First-principles data

Within r²SCAN+rVV10, Ag2MgGeTe4 (space group No. 82) is found to have a unit cell volume (Z = 2) of 503.2 Å³ and a volume per atom of 31.45 Å³.